crystal, symmetry, case, theory, remark, result
HfZrO4, P21, "F on O's site, site 2a at 0.43 0.14 0.37", HSE06, -, "ZPL (h⁺ capture at q = 0) 5.23 eV; Franck–Condon shift for hole capture at charge 0 0.88 eV; mean phonon energy ħω for hole capture at q = 0 69 meV; HR factor S, lower limit (h⁺ capture, charge state 0) 12.8; crossing-point barrier for nonradiative multiphonon hole capture by the center in charge state 0 5.34 eV; emission peak energy for radiative hole capture in charge state 0 4.35 eV"
K3EuGe3O8(OH)2, Pnma, -, r2SCAN, -, convex hull distance ΔE_hull 0.0 meV per atom; cohesive energy 4.60 eV per atom; mass density 3.77 g cm⁻³
N2S3O2, C2/c, -, HSE06, -, calculated band-gap energy 2.1 eV
ZnAl4As2Se4, C222, Be on Al's site, "the study of a defect (r²SCAN+rVV10, against HSE06's band edges, with one trapped carrier's self-interaction removed)", -, mid-gap defect formation energy in the most favourable chemical-potential limit 0.62 eV
ScIrGa2, -, "(110)-oriented film, roughly 8 angstroms thick, using the ordered phase's crystallographic axes, outermost scandium atoms replaced by hafnium", PBEsol, -, nearest-neighbor distance averaged over all atoms 2.516 angstrom; thickness t measured between outermost atomic centres 6.236 angstrom; minimum distance d_min from a substitution site to any atom in the rest of the slab 2.525 angstrom
amorphous ZrSiO4, -, "Cl on O's site, mean over sites, Fermi level at the valence band's top, against Cl2 molecules and O2 molecules", r2SCAN, the same calculation in HSE06 failed its lab check; a learned potential made the glass, ΔEf (charge state +1) 0.40 eV; ΔEf (charge state 0) 4.30 eV; ΔEf (charge state -1) 7.51 eV
Zr3Ni3Sb4, I-43d, n-type conduction, HSE06 + spin-orbit coupling, -, S at carrier concentration 1e+18 cm⁻³ and T = 600 K -398 uV/K; S at carrier concentration 1e+19 cm⁻³ and T = 600 K -316 uV/K; S at carrier concentration 1e+20 cm⁻³ and T = 600 K -140 uV/K; S at carrier concentration 1e+21 cm⁻³ and T = 600 K -47 uV/K
Zr6RuBi2, P-62m, -, r2SCAN, -, Bi 6p PDOS per atom integrated over occupied states 3.6; DOS-weighted average of E − EF over occupied Bi 6p states -3.52 eV
BiZn2VO6, P-1, -, r2SCAN, -, highest LO frequency of the IR-active modes 916 cm-1
Ba2TiSnO6, Fm-3m, vacant O site (Va_{O}), HSE06, -, (0/2+) thermodynamic transition level above the valence band edge 2.63 eV; (0/2+) thermodynamic transition level below the conduction band edge 1.86 eV
TiTa2C, Cmmm, -, HSE06, -, calculated band-gap energy 0.0 eV
silver subfluoride (10-10) [P-3m1] deposited on gallium phosphide (110) [F-43m], -, -, r²SCAN+rVV10 with HSE06 band edges, this method failed a lab check: a barrier's change between two metals on one substrate, Schottky barrier to the conduction band 1.81 eV; Schottky barrier to the valence band 0.40 eV